First-principles data

At the r2SCAN level, orthorhombic Fe4Ir3Pd (Pmmm, No. 47) shows a unit cell volume (Z = 1) of 107.4 Å³. At the PBE+D3(BJ) level, hexagonal S4SnV (P-6m2, No. 187) shows a unit cell volume (6 atoms) of 113.3 Å³. According to PBE, orthorhombic Br3CsCu2 (Cmcm, No. 63) has a unit cell volume (Z = 4) of 780.0 Å³. At the HSE06 level, monoclinic PbSe6Sn5 (C2/m, No. 12) shows a unit cell volume of 656.8 Å³, a number of atoms in the cell of 24 and a volume per atom of 27.37 Å³. According to r2SCAN, rhombohedral Al53InN54 (R3, No. 146) has a unit cell volume (hexagonal axes, Z = 3) of 3399 Å³ and a volume per atom of 10.49 Å³. According to r2SCAN, orthorhombic Ga3InSr2 (Fmmm, No. 69) has a unit cell volume (48 atoms) of 1320 Å³. At the r²SCAN+U level, RbCrF3 (P3121) shows a unit cell volume of 228.2 Å³ and a number of atoms in the cell of 15. According to HSE06, NaAl11O17 (P63/mmc) has a unit cell volume of 610.7 Å³ and a number of atoms in the cell of 58. At the PBEsol level, hexagonal GeSnSr2Zn2 (P-6m2, No. 187) shows a unit cell volume of 153.3 Å³, a number of atoms in the cell of 6 and a volume per atom of 25.56 Å³. At the PBEsol level, α-manganese telluride shows a unit cell volume of 86.04 Å³ and a number of atoms in the cell of 4. At the r2SCAN level, Ca2AlTaO6 (I4/m) shows a unit cell volume (Z = 2) of 222.0 Å³. According to HSE06, Ca2HgP2 (I4/mmm) has a unit cell volume (10 atoms) of 275.1 Å³ and a volume per atom of 27.51 Å³. At the PET-OMAD-S (machine-learned potential) level, trigonal C2HfIn2V3 (P3m1, No. 156) shows a unit cell volume of 111.9 Å³ and a number of atoms in the cell of 8. According to r2SCAN, monoclinic InKO8S2 (C2/m, No. 12) has a unit cell volume (Z = 2) of 351.1 Å³. According to BLYP, tetragonal Br2CuO2Sr2 (I4/mmm, No. 139) (remark: it relaxed far from the starting structure) has a unit cell volume (14 atoms) of 458.1 Å³. According to PET-OMAD-S (machine-learned potential), rhombohedral MgPb3Se4 (R-3m, No. 166) has a unit cell volume (hexagonal axes) of 632.0 Å³ and a number of formula units Z of 3. At the r2SCAN level, tetragonal NbRh6V (P4/mmm, No. 123) shows a unit cell volume of 111.7 Å³, a number of atoms in the cell of 8 and a volume per atom of 13.96 Å³. At the BEEF-vdW level, monoclinic C5Ta2Zr4 (C2/m, No. 12) shows a unit cell volume (Z = 2) of 296.9 Å³. At the r²SCAN+rVV10 level, r-boron nitride (R3m, No. 160) shows a unit cell volume (hexagonal axes) of 52.48 Å³ and a number of atoms in the cell of 6. According to PBE+D3(BJ), trigonal zirconium molybdate (P-3m1, No. 164) has a unit cell volume (Z = 1) of 177.2 Å³. At the r2SCAN level, rhombohedral Hg2Mg4Pd (R-3m, No. 166) shows a unit cell volume (hexagonal axes) of 425.9 Å³, a number of atoms in the cell of 21 and a volume per atom of 20.28 Å³. According to PBEsol, rhombohedral IrNi3Ta2 (R-3m, No. 166) has a unit cell volume (hexagonal axes) of 238.9 Å³, a number of atoms in the cell of 18 and a volume per atom of 13.27 Å³. At the r2SCAN level, orthorhombic FeNi2 (Cmmm, No. 65) shows a unit cell volume (12 atoms) of 131.6 Å³. According to OFR2, monoclinic Ni3Pd4 (C2/m, No. 12) has a unit cell volume (Z = 2) of 182.1 Å³ and a volume per atom of 13.01 Å³. According to PET-OMAD-S (machine-learned potential), rhombohedral Au2In3Sn (R3m, No. 160) has a unit cell volume (hexagonal axes) of 425.4 Å³, a number of atoms in the cell of 18 and a volume per atom of 23.63 Å³. According to r2SCAN, monoclinic Hf18Li5MgN24 (Cm, No. 8) has a unit cell volume of 1079 Å³, a number of atoms in the cell of 96 and a volume per atom of 11.24 Å³. According to r²SCAN+U+rVV10, TiCl3 (C2/c) has a unit cell volume (Z = 8) of 771.2 Å³. At the PBEsol level, CsCl-type RuSi (Pm-3m) shows a unit cell volume (Z = 1) of 24.76 Å³. At the B1WC level, Na2LiSb (P63/mmc) shows a unit cell volume of 203.8 Å³ and a number of atoms in the cell of 8. At the PBEsol level, tetragonal Al2LaO6Y (P4/mmm, No. 123) shows a unit cell volume (10 atoms) of 103.3 Å³. At the r2SCAN level, rhombohedral InO6ScZn3 (R3m, No. 160) shows a unit cell volume (hexagonal axes, 33 atoms) of 411.8 Å³. At the PET-OMat-S (machine-learned potential) level, Cu2PbS2Se (Cm) shows a unit cell volume (Z = 2) of 269.9 Å³.